## monoclinic La4PtRh (No. 11)
r2SCAN results
Drude plasma energy ħΩ_p: 3.25 eV
RMS Fermi velocity: 3.52 ×10⁵ m/s
interconnect figure of merit ρλ: 17.5 ×10⁻¹⁶ Ω m²
smallest principal plasma frequency: 2.92 eV
plasma frequency along the direction where it is highest: 3.59 eV
ρλ along the most favorable axis: 14.5 ×10⁻¹⁶ Ω m²

## hexagonal Co2Sc (No. 194)
r2SCAN results
Drude plasma energy ħΩ_p: 3.48 eV
RMS Fermi velocity: 2.92 ×10⁵ m/s
interconnect figure of merit ρλ: 13.8 ×10⁻¹⁶ Ω m²
smallest principal plasma frequency: 3.29 eV
plasma frequency along the direction where it is highest: 3.84 eV
ρλ along the most favorable axis: 12.0 ×10⁻¹⁶ Ω m²

## Ba4P (Fdd2)
r2SCAN+rVV10 results
Drude plasma energy ħΩ_p: 0.58 eV
RMS Fermi velocity: 1.72 ×10⁵ m/s
interconnect figure of merit ρλ: 273 ×10⁻¹⁶ Ω m²
smallest principal plasma frequency: 0.48 eV
plasma frequency along the direction where it is highest: 0.73 eV
ρλ along the most favorable axis: 210 ×10⁻¹⁶ Ω m²

## orthorhombic ordered SrPt3Sb0.5As0.5 (No. 59)
r2SCAN results
Drude plasma energy ħΩ_p: 3.94 eV
RMS Fermi velocity: 5.91 ×10⁵ m/s
interconnect figure of merit ρλ: 21.0 ×10⁻¹⁶ Ω m²
smallest principal plasma frequency: 3.21 eV
plasma frequency along the direction where it is highest: 4.36 eV
ρλ along the most favorable axis: 18.1 ×10⁻¹⁶ Ω m²

## LaCu2Al5 (Immm)
r2SCAN results
Drude plasma energy ħΩ_p: 4.18 eV
RMS Fermi velocity: 6.43 ×10⁵ m/s
interconnect figure of merit ρλ: 19.2 ×10⁻¹⁶ Ω m²
smallest principal plasma frequency: 3.80 eV
plasma frequency along the direction where it is highest: 4.60 eV
ρλ along the most favorable axis: 16.5 ×10⁻¹⁶ Ω m²

## monoclinic Ge2NRu2Sr2 (No. 12)
r2SCAN results
Drude plasma energy ħΩ_p: 3.32 eV
RMS Fermi velocity: 4.73 ×10⁵ m/s
interconnect figure of merit ρλ: 23.2 ×10⁻¹⁶ Ω m²
smallest principal plasma frequency: 1.87 eV
plasma frequency along the direction where it is highest: 4.63 eV
ρλ along the most favorable axis: 12.5 ×10⁻¹⁶ Ω m²

## orthorhombic CuRh2Zn8 (No. 71)
r2SCAN results
Drude plasma energy ħΩ_p: 5.28 eV
RMS Fermi velocity: 7.06 ×10⁵ m/s
interconnect figure of merit ρλ: 13.1 ×10⁻¹⁶ Ω m²
smallest principal plasma frequency: 3.60 eV
plasma frequency along the direction where it is highest: 6.13 eV
ρλ along the most favorable axis: 10.1 ×10⁻¹⁶ Ω m²

## monoclinic O8SbSrV2 (No. 12)
r2SCAN+U results
Drude plasma energy ħΩ_p: 1.44 eV
RMS Fermi velocity: 2.35 ×10⁵ m/s
interconnect figure of merit ρλ: 55.9 ×10⁻¹⁶ Ω m²
smallest principal plasma frequency: 0.48 eV
plasma frequency along the direction where it is highest: 2.30 eV
ρλ along the most favorable axis: 22.0 ×10⁻¹⁶ Ω m²

## monoclinic Fe2Pd8Zn (No. 12)
r2SCAN results
Drude plasma energy ħΩ_p: 4.09 eV
RMS Fermi velocity: 4.26 ×10⁵ m/s
interconnect figure of merit ρλ: 16.8 ×10⁻¹⁶ Ω m²
smallest principal plasma frequency: 3.72 eV
plasma frequency along the direction where it is highest: 4.62 eV
ρλ along the most favorable axis: 14.8 ×10⁻¹⁶ Ω m²

## ScPt6Ga (P4/mmm)
r2SCAN results
Drude plasma energy ħΩ_p: 4.45 eV
RMS Fermi velocity: 4.14 ×10⁵ m/s
interconnect figure of merit ρλ: 11.2 ×10⁻¹⁶ Ω m²
smallest principal plasma frequency: 4.34 eV
plasma frequency along the direction where it is highest: 4.50 eV
ρλ along the most favorable axis: 11.0 ×10⁻¹⁶ Ω m²

## hexagonal AuSnY (No. 186)
r2SCAN results
Drude plasma energy ħΩ_p: 1.54 eV
RMS Fermi velocity: 4.14 ×10⁵ m/s
interconnect figure of merit ρλ: 116 ×10⁻¹⁶ Ω m²
smallest principal plasma frequency: 1.01 eV
plasma frequency along the direction where it is highest: 1.75 eV
ρλ along the most favorable axis: 97.2 ×10⁻¹⁶ Ω m²

## monoclinic Ga3Mg3Ni (No. 12)
r2SCAN results
Drude plasma energy ħΩ_p: 5.66 eV
RMS Fermi velocity: 8.05 ×10⁵ m/s
interconnect figure of merit ρλ: 13.1 ×10⁻¹⁶ Ω m²
smallest principal plasma frequency: 4.37 eV
plasma frequency along the direction where it is highest: 6.88 eV
ρλ along the most favorable axis: 9.56 ×10⁻¹⁶ Ω m²

## tetragonal La3SrZn4 (No. 123)
r2SCAN results
Drude plasma energy ħΩ_p: 3.46 eV
RMS Fermi velocity: 4.21 ×10⁵ m/s
interconnect figure of merit ρλ: 18.8 ×10⁻¹⁶ Ω m²
smallest principal plasma frequency: 3.29 eV
plasma frequency along the direction where it is highest: 3.55 eV
ρλ along the most favorable axis: 18.3 ×10⁻¹⁶ Ω m²

## tetragonal Rh4Zn (No. 87)
r2SCAN results
Drude plasma energy ħΩ_p: 3.18 eV
RMS Fermi velocity: 2.46 ×10⁵ m/s
interconnect figure of merit ρλ: 13.6 ×10⁻¹⁶ Ω m²
smallest principal plasma frequency: 3.12 eV
plasma frequency along the direction where it is highest: 3.31 eV
ρλ along the most favorable axis: 12.5 ×10⁻¹⁶ Ω m²

## orthorhombic Ba2GeS5Y (No. 36)
r2SCAN+rVV10 results
Drude plasma energy ħΩ_p: 2.35 eV
RMS Fermi velocity: 12.1 ×10⁵ m/s
interconnect figure of merit ρλ: 107 ×10⁻¹⁶ Ω m²
smallest principal plasma frequency: 0.10 eV
plasma frequency along the direction where it is highest: 4.07 eV
ρλ along the most favorable axis: 35.7 ×10⁻¹⁶ Ω m²

## monoclinic CoGe2La4 (No. 11)
r2SCAN results
Drude plasma energy ħΩ_p: 2.09 eV
RMS Fermi velocity: 3.21 ×10⁵ m/s
interconnect figure of merit ρλ: 37.5 ×10⁻¹⁶ Ω m²
smallest principal plasma frequency: 1.46 eV
plasma frequency along the direction where it is highest: 2.56 eV
ρλ along the most favorable axis: 24.7 ×10⁻¹⁶ Ω m²